Simulation summary

crystal & method & remark & κ$_{AF}$ at room temperature [W/m-K] & thermal diffusivity (300 K) [mm²/s] \\
\hline
melt-quenched amorphous Ge–Se–S (43 at.% Ge, 40 at.% Se and 17 at.% S) & r2SCAN+rVV10 & a learned potential made the glass; this method failed its lab check; its conductivities tend to be low & 0.195 & 0.135 \\
amorphous C89H11 at 3.221 g/cm³ & r2SCAN+rVV10 & a learned potential made the glass; the glass is under strong stress; this method failed its lab check; its conductivities tend to be low & 2.39 & 1.21 \\
melt-quenched amorphous Sb–Te–Se (33 at.% Sb, 31 at.% Te and 36 at.% Se) & r2SCAN+rVV10 & a learned potential made the glass; this method failed its lab check; its conductivities tend to be low & 0.171 & 0.139 \\
melt-quenched amorphous AlHfO$_x$ (Al:Hf = 61:39) & r2SCAN+rVV10 & a learned potential made the glass; this method failed its lab check; its conductivities tend to be low & 0.965 & 0.386 \\
amorphous Ga40Sn36Zn24 oxide & r2SCAN+rVV10 & a learned potential made the glass; this method failed its lab check; its conductivities tend to be low & 0.832 & 0.323 \\
melt-quenched amorphous SiBaO$_x$ (Si:Ba = 61:39) & r2SCAN+rVV10 & a learned potential made the glass; this method failed its lab check; its conductivities tend to be low & 0.490 & 0.279 \\
amorphous Si75Ti25 oxide & r2SCAN+rVV10 & a learned potential made the glass; this method failed its lab check; its conductivities tend to be low & 0.887 & 0.510 \\
melt-quenched amorphous Al-Hf-Si-O-N (cation ratio Al:Hf:Si = 60:28:12, N/(N+O) = 0.3) & r2SCAN+rVV10 & a learned potential made the glass; this method failed its lab check; its conductivities tend to be low & 0.940 & 0.398 \\
melt-quenched amorphous TaSiAlLaO$_x$ (Ta:Si:Al:La = 54:30:8:8) & r2SCAN+rVV10 & a learned potential made the glass; this method failed its lab check; its conductivities tend to be low & 0.606 & 0.307 \\
amorphous Zn36Sn30Ga29In5 oxide & r2SCAN+rVV10 & a learned potential made the glass; this method failed its lab check; its conductivities tend to be low & 0.817 & 0.313 \\
melt-quenched amorphous Ge–As–Te (27 at.% Ge, 20 at.% As and 53 at.% Te) & r2SCAN+rVV10 & a learned potential made the glass; this method failed its lab check; its conductivities tend to be low & 0.138 & 0.111 \\